DFT results

crystal & space group & functional & result \\
\hline
RbFeCrF$_{6}$ & #5 & r2SCAN+U & electron density of states mass 14 m_e; effective density of conduction states at 300 K 1.2e+21 per cm³; distance to the next conduction band of its spin 0.00 eV; distance to the conduction bottom of the other spin 0.78 eV; hole density of states mass 36 m_e; effective density of valence states at 300 K 5.4e+21 per cm³ \\
Rb$_{3}$Sr$_{2}$CaCl$_{9}$ & #164 & r2SCAN+rVV10 & electron density of states mass 0.45 m_e; effective density of conduction states at 300 K 7.5e+18 per cm³; distance to the next conduction band 0.99 eV; hole mass 2.7 m_e; hole density of states mass 9.5 m_e; effective density of valence states at 300 K 7.3e+20 per cm³ \\
Ba$_{4}$CoTi$_{2}$O$_{10}$ & #64 & r2SCAN+U & electron density of states mass 12 m_e; effective density of conduction states at 300 K 1.1e+21 per cm³; distance to the next conduction band of its spin 0.00 eV; distance to the conduction bottom of the other spin 0.31 eV; hole mass 11 m_e; hole density of states mass 6.9 m_e \\
C$_{5}$H$_{10}$N$_{3}$O$_{4}$P & #2 & r2SCAN+rVV10 & electron density of states mass 8.2 m_e; effective density of conduction states at 300 K 5.9e+20 per cm³; distance to the next conduction band 0.00 eV; hole mass 13 m_e; hole density of states mass 15 m_e; effective density of valence states at 300 K 1.4e+21 per cm³ \\
Rb3Ce2InSe6 & C2/m & r2SCAN+rVV10 & electron density of states mass 2.1 m_e; effective density of conduction states at 300 K 7.7e+19 per cm³; distance to the next conduction band of its spin 0.58 eV; distance to the conduction bottom of the other spin 0.05 eV; hole density of states mass 15 m_e; effective density of valence states at 300 K 1.5e+21 per cm³ \\
Ba2PoF2 & I4/mmm & r2SCAN+rVV10 & electron density of states mass 0.64 m_e; effective density of conduction states at 300 K 1.3e+19 per cm³; distance to the next conduction band 0.46 eV; hole mass 0.74 m_e; hole density of states mass 10 m_e; effective density of valence states at 300 K 8.2e+20 per cm³ \\
Sr2PdIrO6 & C2/m & r2SCAN & electron density of states mass 4.6 m_e; effective density of conduction states at 300 K 2.5e+20 per cm³; distance to the next conduction band of its spin 0.04 eV; hole mass 2.5 m_e; hole density of states mass 5.2 m_e; effective density of valence states at 300 K 2.9e+20 per cm³ \\
K$_{2}$Mo(BO$_{3}$)$_{2}$ & #2 & r2SCAN+U & electron density of states mass 7.0 m_e; effective density of conduction states at 300 K 4.6e+20 per cm³; distance to the next conduction band of its spin 1.17 eV; hole mass 4.3 m_e; hole density of states mass 4.7 m_e; effective density of valence states at 300 K 2.6e+20 per cm³ \\
C6H5O3N & P21 & r2SCAN+rVV10 & electron density of states mass 3.3 m_e; effective density of conduction states at 300 K 1.5e+20 per cm³; distance to the next conduction band 0.06 eV; hole mass 4.5 m_e; hole density of states mass 5.1 m_e; effective density of valence states at 300 K 2.9e+20 per cm³ \\
BaLaCuTe3 & P21/m & r2SCAN+rVV10 & electron density of states mass 0.70 m_e; effective density of conduction states at 300 K 1.5e+19 per cm³; distance to the next conduction band 0.41 eV; hole mass 1.1 m_e; hole density of states mass 3.0 m_e; effective density of valence states at 300 K 1.3e+20 per cm³ \\
Cs$_{3}$TlCo$_{2}$Br$_{8}$ & #164 & r2SCAN+U+rVV10 & electron density of states mass 14 m_e; effective density of conduction states at 300 K 1.3e+21 per cm³; distance to the next conduction band of its spin 0.23 eV; hole mass 4.2 m_e; hole density of states mass 5.2 m_e; effective density of valence states at 300 K 2.9e+20 per cm³ \\
Cd2Ga3CrO8 & R-3m & r2SCAN+U & electron density of states mass 0.28 m_e; effective density of conduction states at 300 K 3.7e+18 per cm³; distance to the next conduction band of its spin 1.90 eV; hole mass 22 m_e; hole density of states mass 21 m_e; effective density of valence states at 300 K 2.5e+21 per cm³ \\
C$_{4}$H$_{10}$N$_{4}$O$_{6}$ & #14 & r2SCAN+rVV10 & electron density of states mass 12 m_e; effective density of conduction states at 300 K 1.1e+21 per cm³; distance to the next conduction band 0.00 eV; hole mass 5.2 m_e; hole density of states mass 8.3 m_e; effective density of valence states at 300 K 6e+20 per cm³ \\
Fe$_{11}$Ti$_{5}$O$_{24}$ & #1 & r2SCAN+U & electron density of states mass 10 m_e; effective density of conduction states at 300 K 8.5e+20 per cm³; distance to the next conduction band of its spin 0.01 eV; distance to the conduction bottom of the other spin 0.35 eV; hole density of states mass 17 m_e; effective density of valence states at 300 K 1.8e+21 per cm³ \\
Sr2ScRhO5 & Cmc21 & r2SCAN & electron density of states mass 4.4 m_e; effective density of conduction states at 300 K 2.3e+20 per cm³; distance to the next conduction band 0.12 eV; hole mass 5.4 m_e; hole density of states mass 11 m_e; effective density of valence states at 300 K 8.7e+20 per cm³ \\
SrSmCuSe2S & Cmcm & r2SCAN & electron density of states mass 0.62 m_e; effective density of conduction states at 300 K 1.2e+19 per cm³; distance to the next conduction band 0.41 eV; hole mass 1.0 m_e; hole density of states mass 1.3 m_e; effective density of valence states at 300 K 3.8e+19 per cm³ \\
Mg$_{6}$ZnVO$_{8}$ & #123 & r2SCAN+U & electron density of states mass 0.37 m_e; effective density of conduction states at 300 K 5.6e+18 per cm³; distance to the next conduction band of its spin 1.83 eV; hole mass 4.0 m_e; hole density of states mass 5.5 m_e; effective density of valence states at 300 K 3.2e+20 per cm³ \\
Na$_{2}$NiHfO$_{4}$ & #10 & r2SCAN+U & electron density of states mass 9.4 m_e; effective density of conduction states at 300 K 7.2e+20 per cm³; distance to the next conduction band of its spin 0.01 eV; hole mass 2.4 m_e; hole density of states mass 6.9 m_e; effective density of valence states at 300 K 4.5e+20 per cm³ \\
C8H32Mg2N2O24 & P-1 & r2SCAN+rVV10 & electron density of states mass 15 m_e; effective density of conduction states at 300 K 1.5e+21 per cm³; distance to the next conduction band 0.68 eV; hole mass 21 m_e; hole density of states mass 9.9 m_e; effective density of valence states at 300 K 7.8e+20 per cm³ \\
Sc2Se3 & Fddd & r2SCAN & electron density of states mass 1.2 m_e; effective density of conduction states at 300 K 3.1e+19 per cm³; distance to the next conduction band 0.00 eV; hole mass 0.57 m_e; hole density of states mass 1.1 m_e; effective density of valence states at 300 K 2.8e+19 per cm³ \\
NaMnF$_{4}$ & #14 & r2SCAN+U & electron density of states mass 13 m_e; effective density of conduction states at 300 K 1.2e+21 per cm³; distance to the next conduction band of its spin 0.00 eV; distance to the conduction bottom of the other spin 1.75 eV; hole mass 3.8 m_e; hole density of states mass 3.2 m_e \\
Ca$_{3}$BiO$_{3}$Cl$_{3}$ & #62 & r2SCAN & electron density of states mass 11 m_e; effective density of conduction states at 300 K 9.3e+20 per cm³; distance to the next conduction band 0.00 eV; hole mass 7.4 m_e; hole density of states mass 7.2 m_e; effective density of valence states at 300 K 4.8e+20 per cm³ \\
AgBi3O6 & P21/c & r2SCAN & electron density of states mass 1.9 m_e; effective density of conduction states at 300 K 6.3e+19 per cm³; distance to the next conduction band 0.27 eV; hole mass 4.6 m_e; hole density of states mass 8.9 m_e; effective density of valence states at 300 K 6.7e+20 per cm³ \\
YAuS$_{2}$ & #194 & r2SCAN+rVV10 & electron density of states mass 1.7 m_e; effective density of conduction states at 300 K 5.5e+19 per cm³; distance to the next conduction band 0.55 eV; hole mass 0.58 m_e; hole density of states mass 0.96 m_e; effective density of valence states at 300 K 2.4e+19 per cm³ \\